Computed values

Compound, Symmetry, System, Method, Result
C₆H₇NS, "Pc, #7", -, DFT-HSE06, calculated least direct gap 3.68 eV; calculated band gap with spin-orbit coupling 3.67 eV
TaSi, "Pnma, #62", -, DFT-r2SCAN, energy of formation -0.42 eV/atom
Mn₂RhPt, "I4/mmm, #139", reaction: release_Mn, the RPA on a reaction (on r2SCAN's orbitals), energy to give off solid Mn by the RPA 0.75 eV per Mn atom
CuHfTiS4, Imma, -, DFT-r2SCAN, mean Bader basin volume (Cu) 13.7 Å³; mean Bader basin volume (Hf) 12.2 Å³; mean Bader basin volume (Ti) 9.6 Å³; mean Bader basin volume (S) 24.2 Å³
TaPd₃Pt₄, "I4/mmm, #139", -, DFT-r2SCAN, interband ε2 (3 eV) 17; interband ε2 (5 eV) 6.4
Li₄P₂S₆, "P3̄m1, #164", "Br(S), Wyckoff position 6i (0.23, 0.77, 0.24), at the chemical potential limit that most favours the defect", r2SCAN with HSE06 band edges, formation energy with Fermi level in mid gap 1.62 eV
ScMgCuAu, "F4̄3m, #216", -, DFT-r2SCAN, mean Bader basin volume (Sc) 11.0 Å³; mean Bader basin volume (Mg) 5.9 Å³; mean Bader basin volume (Cu) 21.1 Å³; mean Bader basin volume (Au) 30.9 Å³
InSb₂Se₄Br, "C2/m, #12", -, r2SCAN+rVV10, elastic constant (C44) 13.9 GPa; elastic constant (C55) 18.4 GPa; elastic constant (C66) 28.7 GPa; elastic constant (C15) 10.9 GPa; elastic constant (C25) 7.0 GPa; elastic constant (C35) -1.3 GPa
TaMnGaC, "P3̄m1, #164", -, DFT-r2SCAN, bulk modulus 178 GPa
K2UBr5, Pnma, -, r2SCAN+U, "sizes of spin moments (with spin-orbit coupling, U) 2.69 μB; net spin moment (with spin-orbit coupling) 2.90 μB per formula unit"
Ag₃NbSe₂S₂, "Cmm2, #35", hole-type charge carriers, HSE06 with spin–orbit coupling, Seebeck coefficient at 300 K (doping 1e+18 per cm³) 477 μV/K; Seebeck coefficient at 300 K (doping 1e+19 per cm³) 287 μV/K; Seebeck coefficient at 300 K (doping 1e+20 per cm³) 148 μV/K; Seebeck coefficient at 300 K (doping 1e+21 per cm³) 70 μV/K
Rb2CoSe2, Ibam, -, r2SCAN+rVV10, energy of formation -0.98 eV/atom